orthorhombic TiZr₂O₆ (C222) was studied in rigid-ion Morse (force field), where its volume of the conventional unit cell equals 443.9 Å³ and its number of formula units Z equals 2. Within PBEsol, cubic YAlF₆ (Fm-3m) is found to have a volume of the conventional unit cell (32 atoms) of 501.2 Å³.